When BaNiPuS4 (P-1) is calculated with r2SCAN, the me* is 5.20 m_0.

When GeSeSnTe (Pmc2_1) is calculated with optB88-vdW, the me* is 0.26 m_0.

We ran PBEsol on Y4AlGaN6 (C2/m) and found that its me* is 0.31 m_0.

When Sr2Ag2TeSF2 (P4mm) is calculated with r2SCAN, the me* is 0.35 m_0.

We ran r2SCAN+rVV10 on Br6GeRb4 (R-3c) and found that its me* is 4.20 m_0.

When Na3Sr3AsSb2 (P-62m) is calculated with MS0, the me* is 0.33 m_0.

When Ba2SnIr3O12 (C2) is calculated with r2SCAN, the me* is 2.90 m_0.

When CoV2O6 (P21/c) is calculated with r2SCAN+U, the me* is 6.70 m_0.

We ran r2SCAN on Zn2GeS4 (I-42m) and found that its me* is 0.43 m_0.

When B-Ta2O5 (C2/c) is calculated with LDA (remark: doubtful), the me* is 1.81 m_0.

We ran r2SCAN on GaO (P41212) and found that its me* is 0.88 m_0.

When Cu2LuO2ScSe2 (P4mm) is calculated with HSE06 (remark: doubtful), the me* is 0.26 m_0.